monoclinic Bi2NiRuO6 in P21/c by r2SCAN+U -> formation energy relative to the convex hull 37 meV/atom, D_calc 9.10 g cm⁻³, E_form (SOC) -1.190 eV atom⁻¹
LiBaScS3 in Cmcm by r2SCAN meta-GGA -> formation energy relative to the convex hull 3 meV/atom, cohesive energy per atom 4.91 eV atom⁻¹, D_calc 3.63 g cm⁻³
Ca3ZnN in Pm-3m by r2SCAN meta-GGA -> formation energy relative to the convex hull 32 meV/atom, cohesive energy per atom 3.11 eV atom⁻¹, D_calc 2.87 g cm⁻³
trigonal CsKB8O12F2 in P321 by r2SCAN meta-GGA -> formation energy relative to the convex hull 0.0 meV/atom, cohesive energy per atom 6.30 eV atom⁻¹, D_calc 2.81 g cm⁻³
Na2TeO4 in Pbcn by r2SCAN meta-GGA -> formation energy relative to the convex hull 0.0 meV/atom, cohesive energy per atom 3.81 eV atom⁻¹, D_calc 4.34 g cm⁻³, E_form (SOC) -1.545 eV atom⁻¹ [observed: density 4.28 g/cm³ (orthorhombic, measured density); Na2TeO4 (phase not stated): formation enthalpy -1.8814 eV/atom (298 K)]
monoclinic Y3GeO5(OH)3 in P21/m by r2SCAN meta-GGA -> formation energy relative to the convex hull 0.0 meV/atom, cohesive energy per atom 5.76 eV atom⁻¹, D_calc 4.88 g cm⁻³
K3Ag3P2 in R-3m by r2SCAN+rVV10 -> formation energy relative to the convex hull 0.0 meV/atom, cohesive energy per atom 2.81 eV atom⁻¹, D_calc 4.06 g cm⁻³
monoclinic B8O in P21/m by r2SCAN meta-GGA -> formation energy relative to the convex hull 20 meV/atom, cohesive energy per atom 6.38 eV atom⁻¹, D_calc 2.57 g cm⁻³